Computed values

When Ta3Mo2Pd in P4/mmm is calculated with r²SCAN, the interband ε2 (0.5 eV) is 79, the interband ε2 (0.75 eV) is 40, the interband ε2 (1 eV) is 36, the interband ε2 (1.25 eV) is 36, the interband ε2 (1.5 eV) is 36 and the interband ε2 (2 eV) is 37.
We ran r²SCAN on Sc2NbRu3 in Cmmm and found that its states at the Fermi level per eV per atom of its element (Sc 3d) is 0.19, its states at the Fermi level per eV per atom of its element (Nb 4d) is 0.25 and its states at the Fermi level per eV per atom of its element (Ru 4d) is 0.19.